First-principles data

## Mn4CoPt15 (P4/mmm, tetragonal)
r²SCAN results
conventional cell volume: 297.0 Å³
number of formula units Z: 1

## NaCuAl2S4 (Pc)
r²SCAN results
conventional cell volume (16 atoms): 329.1 Å³

## Cu4SiAs2P6 (C2/c, monoclinic)
HSE06 results
conventional cell volume (52 atoms): 894.4 Å³

## YZnIn2 (P4/nmm, tetragonal)
PBEsol results
conventional cell volume: 177.9 Å³
number of formula units Z: 2

## TaVC (P3m1, trigonal)
r²SCAN results
conventional cell volume (Z = 1): 37.08 Å³
volume per atom: 12.36 Å³

## Zr3O3N2 (Cm, monoclinic)
r²SCAN results
conventional cell volume: 457.6 Å³
number of formula units Z: 4

## AgGa2AsS2 (I-4m2, tetragonal)
PBEsol results
conventional cell volume (Z = 2): 259.6 Å³

## Ti2Ta2Pt4Al5Cu3 (Fmm2, orthorhombic)
PET-OMat-S (machine-learned potential) results
conventional cell volume (Z = 4): 964.1 Å³

## LuAlO3 (P6_3/mmc, hexagonal)
PBE results
conventional cell volume: 116.9 Å³
number of formula units Z: 2
volume per atom: 11.69 Å³

## AlCu (P4/mmm, tetragonal)
PET-OMat-S (machine-learned potential) results
conventional cell volume: 26.68 Å³
number of atoms in the cell: 2
volume per atom: 13.34 Å³

## ThLa (Pm-3m, cubic)
r²SCAN results
conventional cell volume (2 atoms): 68.43 Å³

## NaIO3 (R3c, rhombohedral)
r²SCAN results
conventional cell volume (hexagonal axes): 467.7 Å³
number of atoms in the cell: 30
volume per atom: 15.59 Å³

## gray As (R-3m)
PBEsol results
conventional cell volume (hexagonal axes): 125.2 Å³
number of atoms in the cell: 6

## Mg2YNi9 (R-3m, rhombohedral)
PBE results
conventional cell volume (hexagonal axes): 477.7 Å³
number of atoms in the cell: 36

## Al2PAs (R3m)
MACE-MPA-0 (machine-learned potential) results
conventional cell volume (hexagonal axes): 263.2 Å³
number of atoms in the cell: 12

## K2CuVSe2S2 (P-1, triclinic)
r²SCAN results
conventional cell volume (32 atoms): 840.6 Å³

## LaFeAsN (P4/nmm)
r²SCAN results
conventional cell volume (8 atoms): 157.2 Å³
volume per atom: 19.65 Å³

## ZrMoN2 (R-3m)
r²SCAN results
conventional cell volume (hexagonal axes, Z = 3): 132.7 Å³

## NaHF2 (I4/m, tetragonal)
PBE results
conventional cell volume (Z = 8): 580.8 Å³
volume per atom: 18.15 Å³

## Na2AgAuF4 (Pm, monoclinic)
PBEsol results
conventional cell volume: 110.2 Å³
number of formula units Z: 1

## BAlP2 (P3m1)
PBE results
conventional cell volume (Z = 1): 64.65 Å³
volume per atom: 16.16 Å³

## TiTe2 (P-3m1)
r²SCAN+D4 results
conventional cell volume (12 atoms): 339.1 Å³

## BeMg4SSe4 (R3m, rhombohedral)
r²SCAN results
conventional cell volume (hexagonal axes, 30 atoms): 711.0 Å³
volume per atom: 23.70 Å³

## cubic KCaF3
PBE0 results
conventional cell volume: 87.65 Å³
number of atoms in the cell: 5
volume per atom: 17.53 Å³

## TaCo2As (I41/amd)
PBE results
conventional cell volume (32 atoms): 431.4 Å³

## ordered Hf0.6Zr0.4S0.6Se1.4 (P3m1, trigonal)
MACE-MPA-0+D3(BJ) (machine-learned potential) results
conventional cell volume (15 atoms): 352.7 Å³
volume per atom: 23.52 Å³

## GaAlPSb (I-4m2, tetragonal)
PBEsol results
conventional cell volume: 776.9 Å³
number of formula units Z: 8

## Sn3Ge2Si (I-4m2)
PET-OMat-S (machine-learned potential) results
conventional cell volume: 352.0 Å³
number of atoms in the cell: 12
volume per atom: 29.33 Å³

## CaMnBr5Cl (P1, triclinic)
r²SCAN+rVV10 results
conventional cell volume: 233.1 Å³
number of formula units Z: 1
volume per atom: 29.14 Å³

## PdPtSn2 (Pmn2_1, orthorhombic)
revPBE results
conventional cell volume: 164.5 Å³
number of atoms in the cell: 8

## ordered Y2Hf0.5Zr0.5Zn3 (C2/m, monoclinic)
PBEsol results
conventional cell volume: 485.5 Å³
number of atoms in the cell: 24

## Mg3CdPt4In4 (P-43m)
r²SCAN+rVV10+SOC results
conventional cell volume: 250.7 Å³
number of atoms in the cell: 12